{"formula": "monoclinic hafnium zirconium titanium silicide (Hf₂ZrTiSi₄)", "sg": "Pm, #6", "xc": "SevenNet-0 (machine-learned potential)", "cell volume [Å³]": 134.7, "number of formula units Z": 1}
{"formula": "orthorhombic copper aluminum telluride (Cu₄Al₃Te₇)", "sg": "Cmc2₁, #36", "xc": "r2SCAN meta-GGA", "unit cell volume [Å³]": 1514, "number of formula units Z": 4}
{"formula": "rhombohedral scandium manganese zinc nitride (Sc₆MnZnN₂)", "sg": "R32, #155", "xc": "r2SCAN meta-GGA", "volume of the unit cell (hexagonal axes, 30 atoms) [Å³]": 517.2, "volume per atom [Å³]": 17.24}
{"formula": "monoclinic Pd₂Cu₂AgAu₂ intermetallic", "sg": "C2/m, #12", "xc": "r2SCAN meta-GGA", "volume of the conventional unit cell (Z = 2) [Å³]": 210.6}
{"formula": "AlB2-type CrB₂", "xc": "r2SCAN meta-GGA", "remark": "doubtful", "cell volume (3 atoms) [Å³]": 23.61}
{"formula": "rhombohedral silver cobalt fluoride (Ag₃CoF₆)", "sg": "R3̄m, #166", "xc": "r2SCAN meta-GGA", "conventional cell volume (hexagonal axes, 90 atoms) [Å³]": 1231, "volume per atom [Å³]": 13.68}
{"formula": "orthorhombic gadolinium holmium aluminum oxide (GdHo₂AlO₆)", "sg": "Cmc2₁, #36", "xc": "PBE+U", "volume of the conventional unit cell (Z = 4) [Å³]": 535.2}
{"formula": "Ti4SiC3", "sg": "P63/mmc", "xc": "GGA-PBE", "conventional cell volume [Å³]": 185.9, "number of atoms in the cell": 16, "volume per atom [Å³]": 11.62}